Calculated properties

| compound | symmetry | case | method | result |
|---|---|---|---|---|
| As2 Ca1 Co2 | I4/mmm | - | r2SCAN | Ca RMS displacement per axis at 298 K 0.089 Å; Co RMS displacement per axis at 298 K 0.079 Å; As RMS displacement per axis at 298 K 0.075 Å |
| Cr1 Rh5 Ti6 | Cmmm | - | r2SCAN | absorptive part of the interband relative permittivity at 0.5 eV 53; absorptive part of the interband relative permittivity at 0.75 eV 30; absorptive part of the interband relative permittivity at 1 eV 27; absorptive part of the interband relative permittivity at 1.25 eV 30; absorptive part of the interband relative permittivity at 1.5 eV 31; absorptive part of the interband relative permittivity at 2 eV 29 |
| ε-InSe | P-6m2 | In 3d5/2 core level | HSE06 | EB measured from E_VBM 441.77 eV |
| Ag1 Cu1 O4 V1 | I-4 | - | r2SCAN+U | heat of formation -1.4 eV/atom |
| Au3 In1 Sn2 | P4mm | on the lattice of Co3InSn2 | SCAN+rVV10 | density of states N(E) averaged over approximately EF ± 0.2 eV 0.278 states/eV per atom |
| MgTiRuIr | F-43m | - | TPSS | density of states N(E) averaged over approximately EF ± 0.2 eV 0.691 states/eV per atom; average vF 4.453 10⁵ m/s |
| rutile (titanium dioxide) | - | substitutional Ru impurity at the Ti site | r2SCAN with HSE06 band edges | N_unpaired (q = +4) 0.00; N_unpaired (q = +3) 1; N_unpaired (q = +1) 3; N_unpaired (q = 0) 2; N_unpaired (q = -1) 1 |
| Mg5 S4 Se1(112) surface | I4/mmm | terminated by half a plane of MgSe, with MgS beneath, from the bulk band edges | HSE06 | valence band maximum below the vacuum level 5.9 eV |
| Br6 Cd1 In1 Tl1 | - | slab model of the (11-20) surface, about 10 Å thick, with Cl for the outermost Br | LDA | E_vac − E_CBM 4.4 eV |
| As1 Bi1 Ga1 La1 | C2221 | - | PBEsol | V/N 26 Å³/atom |
| Ta3VMn2 | P4/mmm | - | r2SCAN | electronic density of states at the Fermi level N(EF) 0.52 per eV per atom |
| Ba3Mn2HfO9 | P63/mmc | - | r2SCAN+U | hull distance 3 meV per atom; mass density 7.04 g/cc; formation energy with SOC -2.954 eV/atom |